First-principles data

Crystal, Symmetry, Functional, Remark, Result
Li₄ZrRuO₆, C2, DFT-r2SCAN, -, nearest neighbours (Ru–O) 1.99 Å; nearest neighbours (Li–O) 2.03 Å; nearest neighbours (Zr–O) 2.09 Å
Lu₅Y₁₁O₂₄, P1, DFT-r2SCAN, -, electron effective mass 0.54 m_e
Y2CrN4, P21/m, DFT-HSE06, -, theoretical band gap 2.21 eV
In₅Sn₆, C2/m, PET-OMAD-S (machine-learned potential), doubtful: it relaxed to a cell whose proportions differ from the given one's by over 8%, bulk modulus 42 GPa